| Formula | Space group | System | Functional | Computed band gap in the photodiode [eV] |
|---|---|---|---|---|
| Ba₃CaMg₅Bi₆ | Cm | - | HSE06, with r²SCAN's spin-orbit correction | 0.58 |
| Li₂AuAlAs₂ | I4̄2d | wavelength: 780, thickness: 2500, diameter: 30, bias: 5, gap: HSE06, bands: semilocal | HSE06, with r²SCAN's spin-orbit correction | 0.84 |
| spinel CdGa₂O₄ | Fd3̄m | wavelength: 266, thickness: 1200, diameter: 40, bias: 3, gap: HSE06, bands: semilocal | HSE06, with r²SCAN's spin-orbit correction | 3.40 |